First-principles data

compound & symmetry & theory & result \\
\hline
CsBiGeCl6 & P312 & r2SCAN+rVV10 & Ge–Cl nearest-neighbor distance 2.67 angstrom; Bi–Cl nearest-neighbor distance 2.72 angstrom; Cs–Cl nearest-neighbor distance 3.43 angstrom \\
Ag6InBr12 & R-3 & r2SCAN+rVV10 & Ag–Br nearest-neighbor distance 2.63 angstrom; In–Br nearest-neighbor distance 2.68 angstrom \\
CrRh8 & I4/mmm & r2SCAN & shortest Rh–Rh bond length 2.64 angstrom; Cr–Rh nearest-neighbor distance 2.66 angstrom \\
CuFeSb & R3m & r2SCAN & shortest Fe–Fe bond length 2.48 angstrom; Fe–Cu nearest-neighbor distance 2.55 angstrom; shortest Cu–Cu bond length 2.56 angstrom; Cu–Sb nearest-neighbor distance 2.64 angstrom; Fe–Sb nearest-neighbor distance 2.64 angstrom \\
AmO8V2Y & I-4m2 & r2SCAN & V–O nearest-neighbor distance 1.71 angstrom; Y–O nearest-neighbor distance 2.33 angstrom; Am–O nearest-neighbor distance 2.36 angstrom \\
Ba2NpO6V & Fm-3m & r2SCAN & V–O nearest-neighbor distance 1.99 angstrom; Np–O nearest-neighbor distance 2.18 angstrom; Ba–O nearest-neighbor distance 2.95 angstrom \\
MnSi2Zr6 & P-62m & r2SCAN & Zr–Mn nearest-neighbor distance 2.64 angstrom; Zr–Si nearest-neighbor distance 2.83 angstrom \\
(NH4)2HPO3·H2O & P21/c & r2SCAN+rVV10 & H–O nearest-neighbor distance 0.98 angstrom; N–H nearest-neighbor distance 1.03 angstrom; H–P nearest-neighbor distance 1.42 angstrom; P–O nearest-neighbor distance 1.53 angstrom \\
BaFLaS2 & P4/nmm & r2SCAN+rVV10 & La–S nearest-neighbor distance 2.59 angstrom; Ba–F nearest-neighbor distance 2.62 angstrom \\
ruthenium dioxide (RuO2) & P2_1/c & r2SCAN & Ru–O nearest-neighbor distance 1.95 angstrom \\
C10H20O2 & P2_1 & r2SCAN+rVV10 & H–O nearest-neighbor distance 0.98 angstrom; C–H nearest-neighbor distance 1.09 angstrom \\
Co2GaAl & P4/mmm & r2SCAN & Co–Al nearest-neighbor distance 2.47 angstrom; Co–Ga nearest-neighbor distance 2.47 angstrom \\
Co3Ga & I4/mmm & r2SCAN & shortest Co–Co bond length 2.53 angstrom; Co–Ga nearest-neighbor distance 2.53 angstrom \\
Ba2O4Rh & I4_1/acd & r2SCAN & Rh–O nearest-neighbor distance 2.00 angstrom; Ba–O nearest-neighbor distance 2.70 angstrom \\
A-site-ordered perovskite Cu3Fe4LuO12 & - & r2SCAN+U & Cu–O nearest-neighbor distance 1.86 angstrom; Fe–O nearest-neighbor distance 1.99 angstrom; Lu–O nearest-neighbor distance 2.56 angstrom \\
ilmenite-type CuO3V & R-3 & r2SCAN & V–O nearest-neighbor distance 1.77 angstrom; Cu–O nearest-neighbor distance 2.02 angstrom \\
C10H8IN3NiO & C2/m & r2SCAN+rVV10 & C–H nearest-neighbor distance 1.08 angstrom; O–N nearest-neighbor distance 1.17 angstrom; C–N nearest-neighbor distance 1.34 angstrom; Ni–N nearest-neighbor distance 1.61 angstrom; Ni–I nearest-neighbor distance 2.58 angstrom \\
Mn2Ir5SnB2 & P4/mbm & r2SCAN & Ir–B nearest-neighbor distance 2.15 angstrom; Ir–Sn nearest-neighbor distance 2.68 angstrom; Mn–B nearest-neighbor distance 2.72 angstrom \\
Ra4GdIr3O12 & R-3m & r2SCAN & Ir–O nearest-neighbor distance 1.95 angstrom; Gd–O nearest-neighbor distance 2.25 angstrom; Ra–O nearest-neighbor distance 2.95 angstrom \\
Nb2O8Sr3 & R-3m & r2SCAN & Nb–O nearest-neighbor distance 1.83 angstrom; Sr–O nearest-neighbor distance 2.38 angstrom \\
RhZn13 & C2/m & r2SCAN & shortest Zn–Zn bond length 2.49 angstrom; Rh–Zn nearest-neighbor distance 2.54 angstrom \\
Nb5Se8 & C2/m & r2SCAN+rVV10 & Nb–Se nearest-neighbor distance 2.58 angstrom \\
Sr3Ni4Zn4 & I-43m & r2SCAN & Ni–Zn nearest-neighbor distance 2.42 angstrom; Sr–Zn nearest-neighbor distance 3.10 angstrom \\
GaPSZn & R3m & r2SCAN & Ga–P nearest-neighbor distance 2.34 angstrom; Zn–P nearest-neighbor distance 2.34 angstrom; Ga–S nearest-neighbor distance 2.35 angstrom \\
C20H12Cl4N2 & P2_1/c & r2SCAN+rVV10 & C–H nearest-neighbor distance 1.08 angstrom; C–N nearest-neighbor distance 1.28 angstrom; shortest C–C bond length 1.38 angstrom; C–Cl nearest-neighbor distance 1.73 angstrom \\
LaNi2Zn4 & P4_2/mnm & r2SCAN & Ni–Zn nearest-neighbor distance 2.50 angstrom; La–Ni nearest-neighbor distance 2.77 angstrom \\
CoPtV2 & P4/mmm & r2SCAN & V–Co nearest-neighbor distance 2.52 angstrom; shortest Pt–Pt bond length 2.68 angstrom \\
Ag2I8Th & C2/m & r2SCAN+rVV10 & shortest I–I bond length 2.73 angstrom; Ag–I nearest-neighbor distance 2.76 angstrom; Th–I nearest-neighbor distance 3.07 angstrom \\
Ir2Sr13 & P-1 & r2SCAN & Sr–Ir nearest-neighbor distance 2.91 angstrom; shortest Sr–Sr bond length 4.08 angstrom \\
Au7Bi2Ge & P-4m2 & r2SCAN & shortest Au–Au bond length 2.76 angstrom; Au–Ge nearest-neighbor distance 2.77 angstrom; Au–Bi nearest-neighbor distance 3.08 angstrom \\
Fr4Mn3F10 & I4/mmm & r2SCAN+U & Mn–F nearest-neighbor distance 2.08 angstrom; Fr–F nearest-neighbor distance 3.10 angstrom \\
Bi2Ge2Mg5 & Cmce & r2SCAN & shortest Ge–Ge bond length 2.60 angstrom; Mg–Ge nearest-neighbor distance 2.68 angstrom; Mg–Bi nearest-neighbor distance 3.05 angstrom \\